Compound	Symmetry	Theory	Remark	Total magnetization [μB per formula unit]
Ca6Al7O16	I-43d	r²SCAN	-	0.00
monoclinic cupric fluoride	-	r²SCAN	-	0.00
LaO₂SbSe	No. 107	r²SCAN	-	0.00
Li2SiF6	P312	r2SCAN0	-	0.00
Cd₃₁Se₃₂W	No. 221	r²SCAN	the magnetic order is undecided	0.00
K8OF3	R-3m	r2SCAN+rVV10	-	0.00
Cr₂N₅Nb₃	No. 12	LDA	another spin order may be lower	4.73
Ba2S3	I41md	r2SCAN+rVV10	-	0.00
FeNi₉Zr₂	No. 123	r2SCAN+rVV10	another spin order may be lower	5.31
BaMn₂As₂ (barium manganese arsenide)	No. 139	PBE+D3	in its own antiferromagnetic order	0.00
Hg₂MnO₆U	No. 14	r2SCAN+U	the magnetic order is undecided	5.0
MoSe₈Ti₂Zr	No. 10	LDA	-	0.00